crystal	space group	theory	distance to the convex hull [meV/atom]	cohesive energy [eV per atom]	density of states at the Fermi level [per eV per atom]	band value of the electronic specific heat coefficient [mJ/(mol K²)]	volumetric mass density [g/cm3]	formation energy per atom including spin-orbit coupling [eV per atom]
hexagonal PtSr6Sb2	P-62m	r²SCAN+rVV10	80	3.48	0.36	7.56	5.12	-0.873